Simulation summary

When AuPt on amorphous Al2O3 is calculated with r2SCAN (remark: a learned potential made the glass), the work function of the separated electrode is 5.29 eV and the work of separation W_sep without relaxation is 0.828 J/m^2.